Calculated properties

The (010) surface of SrSiO3 (space group P212121) (ending in O over O, from the bulk band edges) was studied in DFT (r2SCAN), where its surface electron affinity equals 2.6 eV.
BeCdSi2As4 (space group I-4) was studied in WC, where its lowest optical phonon at the zone centre (negative if imaginary) equals 70.58 cm⁻¹.
Mo4Ag (space group I4/m) was studied in DFT (PBEsol), where its lowest optical phonon at the zone centre (negative if imaginary) equals 135.2 cm⁻¹, its resistivity from phonons at 300 K (in the basal plane) equals 46.76 μΩ cm, its resistivity from phonons at 300 K (along c) equals 35.30 μΩ cm, its electron-phonon coupling constant λ equals 0.860 and its electrons' mean free path at 300 K equals 2.816 nm.
Within optB86b-vdW, L1₂-ordered Pt3Ag (-1% [110] uniaxial strain) (remark: doubtful) is found to have a density of states within about 0.2 eV of the Fermi level of 0.941 states/eV per atom.
Li4Sr4Ga3AlN8 (space group P-1) was studied in an estimate of Ce³⁺'s light (r2SCAN+U ΔSCF and a learned potential's force constants, scaled to measurement), where its estimated energy of Ce³⁺'s 5d-4f emission equals 1.61 eV.
AgNi2GaF8 (space group Cmmm) was studied in r2SCAN+U and HSE06, where its highest polar longitudinal frequency equals 598 cm-1.
Cu24Al7Ge (space group Imm2) was studied in DFT (r2SCAN), where its volume equals 12 Å³ per atom.
Within MACE-MPA-0 (machine-learned potential), MoV4 (space group I4/m) is found to have an elastic constant C44 of 22.74 GPa, a highest zone-centre vibration of the computed cell of 266.4 cm⁻¹, a Poisson's ratio (Hill average) of 0.404, a longitudinal speed of sound in a polycrystal of 5.988 km/s, a transverse speed of sound in a polycrystal of 2.402 km/s and an elastic Debye temperature of 337.0 K.
Within r2SCAN+U, NaCoScCl6 (space group P-31c) is found to have a field gradient Vzz (Na) of -0.178 ×10²¹ V/m², a field gradient's asymmetry (Na) of 0.00, a quadrupole coupling size (Na) of 0.447 MHz, a highest NQR line (Na) of 0.224 MHz, a field gradient Vzz (Co) of 8.19 ×10²¹ V/m² and a field gradient's asymmetry (Co) of 0.00.
Within DFT (r2SCAN), Na2TiSiS5 (space group Cmc2_1) is found to have an electron effective mass of 2.10 electron masses.
Within DFT (r2SCAN), YNi2Zn10 (space group Fmmm) is found to have a formation energy of -0.3 eV per atom.
Within DFT (r2SCAN), LiBC4N4 (space group P-43m) is found to have a gap slope with pressure of -28.4 meV/GPa, a calculated gap slope with log volume of 0.86 eV, a calculated least direct gap slope with log volume of 0.32 eV and a hydrostatic bulk modulus of 30.2 GPa.